Task: estimate the r²SCAN+rVV10 result for tin tetrafluoride [I4/mmm].
Answer: monolayer electron affinity 6.08 eV, layer thickness z_max − z_min from atomic coordinates 3.74 Å, strain ε of the layer when freed from the bulk 0.7 %, interlayer distance in the bulk crystal 3.84 Å and min. interlayer contact length 2.81 Å

Task: estimate the r²SCAN+rVV10 result for Mn₂PS₆ [P-31m].
Answer: monolayer electron affinity 5.14 eV, M_tot (monolayer) 5 μB per formula unit, layer thickness z_max − z_min from atomic coordinates 2.56 Å, strain ε of the layer when freed from the bulk -0.2 %, interlayer distance in the bulk crystal 5.65 Å and min. interlayer contact length 3.61 Å